## Ba$_{3}$CaCu$_{2}$Pt$_{6}$ (R3m)
PBEsol results
unit cell volume (hexagonal axes): 702.6 Å³
number of formula units Z: 3
volume per atom: 19.52 Å³

## Cd$_{2}$MgO$_{3}$ (Immm)
WC results
unit cell volume: 144.0 Å³
number of atoms in the cell: 12

## AlN$_{3}$Sc$_{2}$ (Immm)
PBEsol results
unit cell volume: 123.9 Å³
number of formula units Z: 2
volume per atom: 10.32 Å³

## C$_{2}$F$_{6}$Se (P2$_{1}$/m)
rev-vdW-DF2 results
remark: doubtful: two programs disagree under rev-vdW-DF2
unit cell volume (18 atoms): 256.4 Å³

## zinc-blende TeZn
r2SCAN results
unit cell volume: 228.4 Å³
number of atoms in the cell: 8

## Ga$_{2}$MgSrZn$_{2}$ (P$\bar{3}$m1)
r2SCAN results
unit cell volume (Z = 1): 123.8 Å³

## Cl$_{2}$F$_{2}$KNi (P4/mmm)
r2SCAN-L results
unit cell volume: 110.7 Å³
number of formula units Z: 1
volume per atom: 18.45 Å³

## F$_{3}$Sn (R$\bar{3}$)
r2SCAN results
unit cell volume (hexagonal axes): 409.0 Å³
number of atoms in the cell: 24

## HfK$_{4}$S$_{4}$ (P$\bar{1}$)
r2SCAN+rVV10 results
unit cell volume (18 atoms): 566.3 Å³

## C$_{3}$NbZr$_{2}$ (I4/mmm)
MS0 results
unit cell volume (Z = 2): 148.2 Å³

## MgZn$_{6}$Zr$_{2}$ (P6/mmm)
r2SCAN results
unit cell volume (Z = 1): 152.2 Å³

## FeMoNiRh (I$\bar{4}$m2)
r2SCAN results
unit cell volume: 103.0 Å³
number of formula units Z: 2

## CdZnAl4O8 (F-43m)
TPSS results
unit cell volume: 571.3 Å³
number of formula units Z: 4

## GeSn$_{3}$ (Pmn2$_{1}$)
r2SCAN results
unit cell volume: 256.2 Å³
number of formula units Z: 2

## C$_{6}$H$_{16}$ClN (P31c)
r2SCAN+rVV10 results
unit cell volume (48 atoms): 397.0 Å³

## Ga$_{2}$HfO$_{6}$Sr (Imm2)
r2SCAN results
unit cell volume (Z = 2): 223.5 Å³

## AuNaTe$_{4}$ (P2/c)
r2SCAN results
unit cell volume: 401.6 Å³
number of atoms in the cell: 12

## ClCuK$_{2}$ (Cmcm)
r2SCAN results
unit cell volume: 516.3 Å³
number of atoms in the cell: 16
volume per atom: 32.27 Å³

## AlGa$_{2}$N$_{5}$Sc$_{2}$ (I$\bar{4}$m2)
SevenNet-l3i5 (machine-learned potential) results
unit cell volume: 253.9 Å³
number of formula units Z: 2

## Pb2SnSTeSe (Cmcm)
MACE-MPA-0 (machine-learned potential) results
unit cell volume: 732.7 Å³
number of atoms in the cell: 24

## PdPt$_{7}$ (Fm$\bar{3}$m)
r2SCAN results
unit cell volume: 487.7 Å³
number of atoms in the cell: 32
volume per atom: 15.24 Å³

## CeTe2O6 (P21/c)
r2SCAN results
unit cell volume (36 atoms): 563.0 Å³

## Cd$_{4}$K$_{10}$S$_{17}$Si$_{4}$ (R3c)
r2SCAN+rVV10 results
unit cell volume (hexagonal axes, Z = 6): 5628 Å³

## Au3Zn (Pm-3m)
LDA results
unit cell volume (4 atoms): 63.89 Å³
volume per atom: 15.97 Å³